DFT results

1. C₆H₆BrClKNO₃S (P2₁/c): r²SCAN+rVV10 nearest neighbours (N–Br) 1.92 Å, nearest neighbours (K–O) 2.68 Å
2. Tm2Cu(SO4)2(TeO3)2 (P-1), at 600 K: DFT-r2SCAN lattice thermal conductivity within one 100 nm grain (a) 1.4 W/(m K), lattice thermal conductivity within one 100 nm grain (b) 0.95 W/(m K), lattice thermal conductivity within one 100 nm grain (c) 0.96 W/(m K)
3. YScRu₂ (Fm3̄m): DFT-r2SCAN states at the Fermi level 0.64 per eV per atom
4. ZnSe₂O₅ (zinc diselenite) (Pbcn), (001)-oriented surface, outermost layer Se, subsurface O, from the bulk band edges: DFT-HSE06 surface electron affinity 2.20 eV
5. CoTi₂O₅ (cobalt dititanate) (C2/c): r²SCAN+U and HSE06 static dielectric constant 29.0
6. Cu4NiSi2S7 (P1), at 300 K: DFT-r2SCAN frequency below which heat is carried (50%) 37 cm-1, frequency below which heat is carried (90%) 62 cm-1
7. Ca5Si2N6 (C2/m), N vacancy, site 4i at 0.36 0 0.07: DFT-HSE06 (remark: further charges may be stable) transition level above valence band (+3/+2) 0.56 eV, transition level below conduction band (+3/+2) 3.16 eV, transition level above valence band (+2/+1) 0.83 eV, transition level below conduction band (+2/+1) 2.89 eV, transition level above valence band (+1/-1) 2.51 eV, transition level below conduction band (+1/-1) 1.21 eV
8. NiCo₂F₆ (P4₂/mnm), at 300 K: r²SCAN+U frequency below which heat is carried in 100 nm grains (50%) 101 cm-1, frequency below which heat is carried in 100 nm grains (90%) 219 cm-1
9. La₃Ni₂Rh₆Pt (R3̄m): DFT-r2SCAN reflectance (450 nm) 57 %, reflectance (550 nm) 60 %, reflectance (633 nm) 66 %, reflectance (650 nm) 66 %
10. Ba₂BiO₄ (C2): DFT-HSE06 computed band gap 0.68 eV
11. WSiC₂ (Pmn2₁): DFT-r2SCAN formation energy 0.28 eV/atom
12. monoclinic ZrO2 (P21/c), F on O's site next to a vacancy of Zr: PBE0 (remark: the host may rearrange around F_O–v_Zr(+1); F_O–v_Zr can rearrange into a lower defect; the host may rearrange around v_Zr(0); v_Zr can rearrange into a lower defect) binding energy (positive if they attract) (F_O(+1) + v_Zr(0) → F_O–v_Zr(+1)) 0.40 eV